First-principles data

formula	space group	system	method	lowest optical phonon at the zone centre (negative if imaginary) [cm⁻¹]
ferroelectric LiNbO₃	R3c	+1% biaxial strain parallel to (112̄0)	GGA-PBEsol	144.9